First-principles data

At the r2SCAN+U ΔSCF, scaled to measurement level, La3Mg2Be4P3N12 (C2) shows a predicted lowest Ce³⁺ 4f → 5d excitation energy of 1.99 eV. According to r2SCAN+U ΔSCF, scaled to measurement, rhombohedral NaBa3TaO6 (R-3c, no. 167) has a predicted lowest Ce³⁺ 4f → 5d excitation energy of 3.08 eV.